DFT results

According to HSE06, magnesium gallium sulfide (MgGa2S4) (space group R3m, rhombohedral) has a density of 3.580 g/cm³, a mean distance to the nearest neighbour of 2.383 Å, a lattice constant a of 7.255 Å, a lattice constant c of 17.83 Å and a mean distance from the S site to its 4 nearest neighbours of 2.457 Å.

At the r²SCAN level, PaNi3 (space group R-3m, rhombohedral) shows a density of 12.19 g/cm³, an energy above competing phases of 13 meV/atom, a cohesive energy of 5.47 eV/atom and a states at Fermi level of 0.95 per eV per atom.

At the r2SCAN+rVV10 level, amorphous Sb27As20Te53 (remark: a learned potential made the glass) shows a density of 5.70 g/cm³.

At the r²SCAN level, CaZnSnN2 (space group Pnma, orthorhombic) shows a density of 5.58 g/cm³, an energy above competing phases of 91 meV/atom and a cohesive energy of 3.70 eV/atom.

According to r²SCAN, TiW3N6 (space group P63/mcm, hexagonal) has a density of 10.24 g/cm³, a cohesive energy of 6.46 eV/atom and a states at Fermi level of 0.14 per eV per atom.

At the r²SCAN level, Bi2TeO6 (space group Cmce) shows a density of 8.82 g/cm³, an energy above competing phases of 8 meV/atom and a cohesive energy of 3.91 eV/atom.

According to r2SCAN+rVV10, RbK2TbV2O8 (space group P-3m1, trigonal) has a density of 3.99 g/cm³ and an energy above competing phases of 2 meV/atom.

At the r2SCAN+rVV10 level, amorphous Al25Zn9Te66 oxide (remark: a learned potential made the glass) shows a density of 5.023 g/cm³, a Young's modulus of 51.597 GPa, a mean coordination of the cations of 4.037, a mean bond length of 1.900 Å and a formation energy of -1.597 eV/atom.